Calculated properties

| Formula | Space group | Functional | Result |
|---|---|---|---|
| Sr4YTe5 | I4/m | PET-OMAD-S (machine-learned potential) | unit cell volume 679.4 Å³; number of atoms in the cell 20 |
| AlO | I4/mmm | DFT (LDA) | volume of the unit cell (Z = 4) 100.4 Å³; volume per atom 12.55 Å³ |
| Cu2GaAlO4 | P-3m1 | SevenNet-l3i5+D3(BJ) (machine-learned potential) | volume of the unit cell 84.04 Å³; number of formula units Z 1 |
| CuTcO4 | P3121 | DFT (r2SCAN) | unit cell volume 295.9 Å³; number of atoms in the cell 18 |